Simulation summary

r2SCAN meta-GGA run on Pt1 Ru2 V1 [P4/mmm, #123] finished: V 3d partial density of states at the Fermi level per eV per V atom = 0.60, Ru 4d partial density of states at the Fermi level per eV per Ru atom = 0.95, Pt 5d partial density of states at the Fermi level per eV per Pt atom = 0.31
r2SCAN meta-GGA run on Hf3 Pd12 V1 [P4/mmm, #123] finished: Hf 5d partial density of states at the Fermi level per eV per Hf atom = 0.14, V 3d partial density of states at the Fermi level per eV per V atom = 0.94, Pd 4d partial density of states at the Fermi level per eV per Pd atom = 0.049
r2SCAN meta-GGA run on Ca2 Pt5 Si2 [P4/mmm, #123] finished: Ca 3d partial density of states at the Fermi level per eV per Ca atom = 0.14, Pt 5d partial density of states at the Fermi level per eV per Pt atom = 0.27, Si 3p partial density of states at the Fermi level per eV per Si atom = 0.36
r2SCAN meta-GGA run on Ca2Rh4InGa3 [P-4m2] finished: Ca 3d partial density of states at the Fermi level per eV per Ca atom = 0.17, Rh 4d partial density of states at the Fermi level per eV per Rh atom = 0.35, In 5s partial density of states at the Fermi level per eV per In atom = 0.072, In 5p partial density of states at the Fermi level per eV per In atom = 0.29, Ga 4s partial density of states at the Fermi level per eV per Ga atom = 0.052, Ga 4p partial density of states at the Fermi level per eV per Ga atom = 0.32
r2SCAN meta-GGA run on Ir1 La6 Pd5 [Immm, #71] finished: La 5d partial density of states at the Fermi level per eV per La atom = 0.83, La 4f partial density of states at the Fermi level per eV per La atom = 0.093, Ir 5d partial density of states at the Fermi level per eV per Ir atom = 0.25, Pd 4d partial density of states at the Fermi level per eV per Pd atom = 0.16
r2SCAN meta-GGA run on Ca2PtScO6 [P21/c] finished: Ca 3d partial density of states at the Fermi level per eV per Ca atom = 0.055, Pt 5d partial density of states at the Fermi level per eV per Pt atom = 1.53, Sc 3d partial density of states at the Fermi level per eV per Sc atom = 0.034, O 2p partial density of states at the Fermi level per eV per O atom = 0.42
r2SCAN meta-GGA run on Al10 La1 Pd2 [Fmmm, #69] finished: La 5d partial density of states at the Fermi level per eV per La atom = 0.54, La 4f partial density of states at the Fermi level per eV per La atom = 0.18, Pd 4d partial density of states at the Fermi level per eV per Pd atom = 0.14, Al 3p partial density of states at the Fermi level per eV per Al atom = 0.22
r2SCAN meta-GGA run on N1 Sn2 Ti4 [Pbam, #55] finished: Ti 3d partial density of states at the Fermi level per eV per Ti atom = 1.29, Sn 5s partial density of states at the Fermi level per eV per Sn atom = 0.023, Sn 5p partial density of states at the Fermi level per eV per Sn atom = 0.14, N 2p partial density of states at the Fermi level per eV per N atom = 0.033
r2SCAN meta-GGA run on Au3 Cu4 In1 [Pmma, #51] finished: Cu 3d partial density of states at the Fermi level per eV per Cu atom = 0.093, Au 5d partial density of states at the Fermi level per eV per Au atom = 0.083, In 5s partial density of states at the Fermi level per eV per In atom = 0.11, In 5p partial density of states at the Fermi level per eV per In atom = 0.45
r2SCAN meta-GGA run on Au1 Ba6 Pd1 Rh2 [R3, #146] finished: Ba 5d partial density of states at the Fermi level per eV per Ba atom = 0.65, Rh 4d partial density of states at the Fermi level per eV per Rh atom = 0.20, Pd 4d partial density of states at the Fermi level per eV per Pd atom = 0.058, Au 5d partial density of states at the Fermi level per eV per Au atom = 0.024
r2SCAN meta-GGA run on Al4 Rh1 Ru3 [P4/mmm, #123] finished: Ru 4d partial density of states at the Fermi level per eV per Ru atom = 1.34, Rh 4d partial density of states at the Fermi level per eV per Rh atom = 0.34, Al 3p partial density of states at the Fermi level per eV per Al atom = 0.14
r2SCAN meta-GGA run on As2 Au1 Cu1 Sr2 [P6̄m2, #187] finished: Sr 4d partial density of states at the Fermi level per eV per Sr atom = 0.017, Cu 3d partial density of states at the Fermi level per eV per Cu atom = 0.003, Au 5d partial density of states at the Fermi level per eV per Au atom = 0.013, As 4s partial density of states at the Fermi level per eV per As atom = 0.00, As 4p partial density of states at the Fermi level per eV per As atom = 0.025
r2SCAN meta-GGA run on Co6 Nb2 Ta5 [R3̄m, #166] finished: Ta 5d partial density of states at the Fermi level per eV per Ta atom = 0.68, Nb 4d partial density of states at the Fermi level per eV per Nb atom = 1.06, Co 3d partial density of states at the Fermi level per eV per Co atom = 0.79
r²SCAN+rVV10 run on Ag1 S4 Ta2 [P3̄m1, #164] finished: Ag 4d partial density of states at the Fermi level per eV per Ag atom = 0.034, Ta 5d partial density of states at the Fermi level per eV per Ta atom = 0.82, S 3p partial density of states at the Fermi level per eV per S atom = 0.10
r2SCAN meta-GGA run on Ba3 Ga1 Ge3 [Imm2, #44] finished: Ba 5d partial density of states at the Fermi level per eV per Ba atom = 0.49, Ga 4s partial density of states at the Fermi level per eV per Ga atom = 0.045, Ga 4p partial density of states at the Fermi level per eV per Ga atom = 0.33, Ge 4s partial density of states at the Fermi level per eV per Ge atom = 0.038, Ge 4p partial density of states at the Fermi level per eV per Ge atom = 0.18
r2SCAN meta-GGA run on Ge4 Ho1 Rh6 [P6̄m2, #187] finished: Ho 5d partial density of states at the Fermi level per eV per Ho atom = 0.32, Rh 4d partial density of states at the Fermi level per eV per Rh atom = 0.42, Ge 4s partial density of states at the Fermi level per eV per Ge atom = 0.047, Ge 4p partial density of states at the Fermi level per eV per Ge atom = 0.14